Simulation summary

Crystal	Symmetry	Theory	Reflectance (450 nm) [%]	Reflectance (550 nm) [%]	Reflectance (633 nm) [%]	Reflectance (650 nm) [%]
Rb2TlAg2Br7	I4/mmm	r2SCAN+rVV10	4	3	21	25